Calculated properties

Q: What does HSE06+SOC give for holes in MgIn2SnAs4 (I-42m)?
A: The Seebeck coefficient (1e+18 cm⁻³ doping, 600 K) is 572 μV K⁻¹, the Seebeck coefficient (1e+19 cm⁻³ doping, 600 K) is 376 μV K⁻¹, the Seebeck coefficient (1e+20 cm⁻³ doping, 600 K) is 195 μV K⁻¹ and the Seebeck coefficient (1e+21 cm⁻³ doping, 600 K) is 80 μV K⁻¹.

Q: What does r2SCAN+rVV10 with HSE06 band edges give for rhombohedral AlF3(10-14) deposited on rhombohedral BaTiO3(11-20)?
A: The valence band offset ΔEv (positive if lower in the substrate) is -2.97 eV and the conduction band offset ΔEc (positive if lower in the substrate) is 4.11 eV.

Task: estimate the r2SCAN with HSE06 band edges result for F on S's site in BaPd2S4 (P21/m) (site 2e at 0.8 0.25 0.51, in the growth that favours it most).
Answer: energy of formation for net charge +1 with the electron chemical potential at the VBM 1.45 eV, energy of formation for net charge 0 with the electron chemical potential at the VBM 1.60 eV and energy of formation for net charge -1 with the electron chemical potential at the VBM 2.54 eV

Task: estimate the r2SCAN+rVV10 with HSE06 band edges result for rhombohedral Ba3P2O8(0001) deposited on hexagonal MoSe2(0001).
Answer: valence band offset ΔEv (positive if lower in the substrate) -0.50 eV and conduction band offset ΔEc (positive if lower in the substrate) 5.15 eV

Q: What does r2SCAN with HSE06 band edges give for arsenic-site oxygen in monoclinic Al2GaAs3 (#9) (4a site (0.37, 0.25, 0.63), most favorable growth conditions for the defect) (remark: further charges may be stable)?
A: The defect formation energy E^f for a mid-gap Fermi level is 2.73 eV.

Q: What does DFT (r2SCAN) give for cubic NbZr3N (#221)?
A: The bare Drude plasma energy is 4.72 eV, the lowest plasmon energy is 12.88 eV, the plasmonic quality factor −ε1/ε2 at 633 nm is 0.19, the solar absorptance αs (opaque) is 40 %, the T_vis of a 10 nm film is 23 % and the average interband dielectric loss factor ε″ over the 800–2500 nm band is 37.

Task: estimate the r2SCAN+rVV10 result for hexagonal NiZr2As2 (#194).
Answer: bulk modulus B 151 GPa

Task: estimate the DFT (r2SCAN) result for monoclinic MgB2S4 (#14).
Answer: calculated band gap Eg 3.37 eV

Task: estimate the r2SCAN and HSE06 result for tetragonal AgCaF4 (#140).
Answer: ε_inf 2.61, ε_ionic 4.32, refraction index 1.62, refractive index anisotropy (Δn) 0.078, electronic zero-frequency reflectivity R(0) 0.056 and αel 6.85 Å³ per formula unit

Q: What does DFT (r2SCAN) give for monoclinic Ba3Si4P6 (#11)?
A: The gravimetric heat capacity at constant volume (298 K) is 0.397 kJ/(kg K).

Q: What does r2SCAN+rVV10 give for a-(ZnO)0.62(WO3)0.2(GeO2)0.18 (remark: a learned potential made the glass)?
A: The high-frequency dielectric constant is 3.77 and the static dielectric constant ε0 is 12.4.

Q: What does DFT (r2SCAN) give for tetragonal cesium (#141)?
A: The ηQ(Cs) is 0.00.

Task: estimate the vdW-DF3-opt1 result for tetragonal CuNbTiHf (#99).
Answer: calculated band gap Eg 0.00 eV

Q: What does HSE06, on the structure from r2SCAN, of the electrons alone, at long wavelengths give for rhombohedral WGd6O12 (#148)?
A: The HSE06-calculated refractive-index anisotropy Δn is 0.052 and the index of refraction calculated with HSE06 is 2.034.

Task: estimate the r2SCAN+rVV10 shifted to the HSE06 gap result for tetragonal CdLiFrS2 (#119).
Answer: no(589 nm) 2.23 and c-axis refractive index at 589 nm 2.18

Q: What does r2SCAN+U give for hexagonal Np3K5O12 (#189)?
A: The average K Bader charge is 0.86 e, the average Np Bader charge is 2.82 e and the average O Bader charge is -1.07 e.